Simulation summary

PbSb2O6 in P-31m was studied in PET-OMAD-S (machine-learned potential) (remark: without LO-TO splitting), where its maximum zone-center phonon frequency (no LO-TO splitting) equals 619 cm⁻¹.
LiTiTe2 in P-3m1 was studied in MACE-MPA-0 (machine-learned potential), where its average volume per atom equals 24 Å^3/atom.
Sr2AlSbO6 in Fm-3m was studied in HSE06 with spin-orbit coupling, where its computed energy band gap equals 4.2 eV.
Within r2SCAN, Ca3C3S in P21 is found to have a formation energy of -0.9 eV per atom.